DFT results

Calculations on Li$_{3}$PdF$_{5}$ (space group Cmcm, orthorhombic) with r2SCAN meta-GGA yield a density ρ of 3.96 g/cm³, a formation energy with respect to competing phases of 68 meV/atom and a cohesive energy per atom of 3.99 eV/atom. Calculations on ThAu$_{2}$Ga$_{2}$ (space group I4/mmm, tetragonal) with DFT (PBEsol) yield an enthalpy of formation of -0.58 eV/atom.